Calculated properties

| compound | space group | system | functional | remark | result |
|---|---|---|---|---|---|
| Ba4RhO6 | I4/mmm, No. 139 | - | r²SCAN | - | minimum Rh–O interatomic distance 1.99 Å; minimum Ba–O interatomic distance 2.66 Å |
| Na2Sn4O9 | P-3c1, No. 165 | - | HSE06 | - | calculated band-gap energy 3.4 eV |
| Ca6SeS5 | C2/m, No. 12 | 600 K | r²SCAN | - | frequency below which phonons contribute 50% of κ_L in 100 nm grains 93 cm^-1; frequency below which phonons contribute 90% of κ_L in 100 nm grains 202 cm^-1 |
| HfSbS4 | C2/m, No. 12 | 2D sheet, 2-layer-thick film | LDA | - | average DOS within approximately ±0.2 eV of the Fermi level 0.311 states/eV per atom |
| ScHfNi | Pnma, No. 62 | - | optB86b-vdW | doubtful: it includes the strain energy of another functional's geometry | ΔH_f -0.4 eV atom⁻¹ |
| PtGa2Br8 | C2/m, No. 12 | - | r2SCAN+rVV10 | - | effective hole mass along a direction 5° from the a axis 3.5 m0; hole effective mass along the b axis 11 m0; effective mass of holes at 5° to the ab-plane normal 13 m0 |
| LuGa | Cmcm, No. 63 | - | r²SCAN | - | Re(ε) at 633 nm 1.2; ε_2 at 633 nm 14 |
| KCdPO4 | I-4, No. 82 | - | GGA-PBEsol | - | total (electronic + ionic) dielectric constant 8 |
| Sr3Co3N5 | P-1, No. 2 | - | r²SCAN | - | cell volume per atom 14 Å³ per atom |
| AgNb3O8 | Ibam | - | r2SCAN + spin-orbit coupling | - | relaxation-time-normalized electrical conductivity of the undoped crystal parallel to the a axis at 900 K 0.00016 ×10¹⁸ per Ω m s; intrinsic σ/τ along b at 900 K 0.00012 ×10¹⁸ per Ω m s; intrinsic σ/τ along c at 900 K 7.3e-05 ×10¹⁸ per Ω m s |
| Be2Al2Si2P5N | P1, No. 1 | [100] axis strained uniaxially by -3.6% | r²SCAN | - | distance from nitrogen to the furthest atom in its first coordination sphere 2.008 Å; average Poisson strain 0.742 % |
| In3GaP2Sb2 | C2, No. 5 | - | GGA-PBEsol | - | frequency of the lowest Γ-point optical mode (negative values denote imaginary frequencies) 48.69 cm^-1 |